Simulation summary

| Formula | Space group | Functional | Result |
|---|---|---|---|
| SnSeTe | Pnma, orthorhombic | r2SCAN | cell volume 408.0 Å³; number of atoms in the cell 12 |
| Ta$_2$Si$_4$C$_5$ | R$\bar{3}$m, rhombohedral | rVV10 | unit-cell volume (hexagonal axes, 33 atoms) 381.3 Å³ |
| strontium iodide | Fm$\bar{3}$m, cubic | PBEsol | volume of the unit cell (12 atoms) 495.2 Å³; volume per atom 41.26 Å³ |
| Cu6SeS5 | Cm | r2SCAN | cell volume V 412.0 Å³; number of atoms in the cell 24 |
| alpha-manganese orthosilicate | - | HSE06 | unit cell volume 325.1 Å³; number of atoms in the cell 28; volume per atom 11.61 Å³ |
| Cs$_2$Co$_2$S$_2$Cl | I4/mmm, tetragonal | r²SCAN+rVV10 | unit cell volume 333.9 Å³; number of formula units Z 2; volume per atom 23.85 Å³ |
| Hf$_4$C | Pm$\bar{3}$m, cubic | HSE06 | cell volume (5 atoms) 95.54 Å³ |
| HfNb$_3$C$_4$ | Pm$\bar{3}$m, cubic | PBEsol | unit cell volume 90.10 Å³; number of formula units Z 1 |
| GePbS$_4$ | I$\bar{4}$, tetragonal | HSE06 | unit cell volume (Z = 2) 337.7 Å³; volume per atom 28.14 Å³ |
| HfPd$_{12}$In$_3$ | P4/mmm, tetragonal | r2SCAN | volume of the conventional unit cell (16 atoms) 255.2 Å³ |
| SrCu$_2$ | P6/mmm, hexagonal | r2SCAN | volume of the conventional unit cell 66.06 Å³; number of formula units Z 1 |
| Hg6Si2O7 | C2/m | PBE+D3(BJ) | volume of the conventional unit cell (30 atoms) 517.3 Å³ |